crystal, symmetry, system, theory, remark, result
SrAl₂Sb₂O₇, #155, "N-for-O substitution (N_O), 18f (-0.0, 0.61, 0.07)", r2SCAN with HSE06 band edges, -, emission bandwidth at 300 K for electron capture by a center of charge 0 0.62 eV
TeO₂, #15, Cl-for-O substitution (Cl_O), r2SCAN+rVV10 with HSE06 band edges, further charges may be stable, 300 K emission peak width (FWHM) for capture of a VBM hole by the -1 charge state 0.50 eV
Cd₃TeS₂, #43, "S on the Cd site (S_Cd), site multiplicity 16, Wyckoff letter b, coordinates 0.02, 0.08, 0.51", r2SCAN+rVV10 with HSE06 band edges, further charges may be stable, 300 K emission peak width (FWHM) for capture of a VBM hole by the -1 charge state 0.44 eV
MgCdSe2, R3m, "Cd on Se's site, site 3a at 0 0 0.88", r2SCAN+rVV10 with HSE06 band edges, -, 300 K emission peak width (FWHM) for capture of a VBM hole by the +1 charge state 0.44 eV
AlVO4, P-1, "Cr on V's site, site 2i at 0.48 0.2 0.38", r2SCAN with HSE06 band edges, -, 300 K emission peak width (FWHM) for capture of a VBM hole by the 0 charge state 0.72 eV
BaAg₂S₂, #164, S vacancy (V_S), r2SCAN with HSE06 band edges, further charges may be stable, emission bandwidth at 300 K for electron capture by a center of charge +1 0.43 eV
CdSiP2, I-42d, P on Si's site, r2SCAN with HSE06 band edges, -, 300 K emission peak width (FWHM) for capture of a VBM hole by the 0 charge state 0.33 eV
Zn4SeS3, P-43m, Se on Zn's site, DFT-HSE06, -, 300 K emission peak width (FWHM) for capture of a VBM hole by the -1 charge state 0.64 eV
InAlP₂, #115, P on the In site (P_In), DD-RSH-CAM, -, emission bandwidth at 300 K for electron capture by a center of charge +2 0.29 eV
AgCu₂AsS₄, #121, S interstitial (Sᵢ), r2SCAN with HSE06 band edges, -, emission bandwidth at 300 K for electron capture by a center of charge +1 0.19 eV
4H-ZnS, #186, "S on the Zn site (S_Zn), 2b position, fractional coordinates 1/3, 2/3, 0.25", DD-RSH-CAM, -, 300 K emission peak width (FWHM) for capture of a VBM hole by the -1 charge state 0.60 eV
4H-SiC, -, Ta interstitial (Taᵢ), r2SCAN with HSE06 band edges, -, 300 K emission peak width (FWHM) for capture of a VBM hole by the +1 charge state 0.42 eV